First-principles data

1. Li2Be2O3 [P4_32_12, tetragonal]: r2SCAN meta-GGA volume of the unit cell (28 atoms) 209.7 Å³
2. CaCrH5 [Pnma]: r2SCAN meta-GGA volume of the unit cell (Z = 4) 248.1 Å³, volume per atom 8.860 Å³
3. Sc2Al2GeO8 [C2/m, monoclinic]: rigid-ion Morse (force field) volume of the unit cell 274.4 Å³, number of atoms in the cell 26
4. GeTe2 [P4_2/nmc, tetragonal]: r2SCAN+D4 volume of the unit cell (24 atoms) 792.2 Å³